Valence-band holes in orthorhombic WO$_3$ (Pbcm) was studied in HSE06 + spin-orbit coupling, where its thermoelectric power (TEP) at 600 K with doping of 1e+18 per cubic centimetre equals 741 uV/K, its thermoelectric power (TEP) at 600 K with doping of 1e+19 per cubic centimetre equals 543 uV/K, its thermoelectric power (TEP) at 600 K with doping of 1e+20 per cubic centimetre equals 346 uV/K and its thermoelectric power (TEP) at 600 K with doping of 1e+21 per cubic centimetre equals 162 uV/K.
Cu replacing Pt (site 1 of 4) in tetragonal Pd$_2$Pt$_9$Ru (P4/mmm) (1 of 18 replaced) was studied in PET-MAD-S 1.6 (machine-learned potential), where its ΔE$_{sub}$ equals -0.36 eV.